Computed values

We ran r2SCAN+U+rVV10 on Rh$_{2}$NiF$_{12}$ (P$\bar{1}$, no. 2) and found that its valence-band density-of-states effective mass is 19 m_e, its N$_{v}$ at 300 K is 2.1e+21 per cm³ and its energy offset ΔE to the next same-spin valence band is 0.00 eV. We ran r2SCAN+rVV10 on AgH$_{4}$Te (C2/m, no. 12) and found that its valence-band density-of-states effective mass is 0.84 m_e, its N$_{v}$ at 300 K is 1.9e+19 per cm³ and its energy offset between the first and second valence bands is 0.55 eV. When Ba(OH)Br·4H$_{2}$O (P$\bar{1}$, no. 2) is calculated with r2SCAN+rVV10, the valence-band density-of-states effective mass is 11 m_e, the N$_{v}$ at 300 K is 8.7e+20 per cm³ and the energy offset between the first and second valence bands is 0.09 eV. When C14H12InN5O8 (Aea2) is calculated with r2SCAN+rVV10, the valence-band density-of-states effective mass is 5.5 m_e, the N$_{v}$ at 300 K is 3.2e+20 per cm³ and the energy offset between the first and second valence bands is 0.00 eV.